Computed values

triclinic Ag<sub>2</sub>BiCuF<sub>8</sub> in P-1 by r2SCAN+U -> DOS spin polarization at E<sub>F</sub> 100 %